Computed values

SnV3O9 in P-1 was studied in r²SCAN+U (remark: the magnetic order is undecided), where its total spin moment per formula unit equals 1.00 μB.

RePd5Si in P4/mmm was studied in v2-sregTM (remark: another spin order may be lower), where its net moment equals 2.78 μB/formula unit.

Within DFT (r2SCAN), Sr7Al12WO24Se2 in Cm (remark: the magnetic order is undecided) is found to have a magnetic moment per formula unit of 4.00 μB.

Hf2TiO6 in Pbcn was studied in DFT (r2SCAN), where its total spin moment per formula unit equals 0.00 μB.

Ti4MoAs4 in I4/m was studied in DFT (r2SCAN), where its net moment equals 0.00 μB/formula unit.

Within DFT (PBEsol), Y2TiAlO6 in P4/mmm is found to have a total magnetic moment of 0.47 μB/formula unit.

Within r²SCAN+U+rVV10, PbMn4O7(SeO3) in P1 (remark: the magnetic order is undecided) is found to have a magnetic moment of 2.00 μB per formula unit.

Within DFT (r2SCAN), GaAlTiO5 in Amm2 is found to have a magnetic moment per formula unit of 0.00 μB.

Within DFT (r2SCAN), Ir2Co8Ni in C2/m (remark: another spin order may be lower) is found to have a total spin moment of 17.30 μB/formula unit.

Within DFT (r2SCAN), Ba2LaPt in P4/nmm is found to have a total magnetic moment of 0.11 μB per formula unit.

Within r²SCAN+U, NaTiSi2O6 in C2/c (remark: the magnetic order is undecided) is found to have a total spin moment per formula unit of 0.00 μB.

Within DFT (PBEsol), Sr5Sc2Nb3Te5 in I4/mmm is found to have a net magnetic moment of 0.00 μB per formula unit.